First-principles data

compound, space group, theory, lowest zero-momentum exciton energy EX (G0W0/BSE) [eV], theoretical Eb of the optical-gap exciton [eV]
MgAl2S4, R-3m, G0W0 with the Bethe-Salpeter equation (from r2SCAN), 3.83, 0.23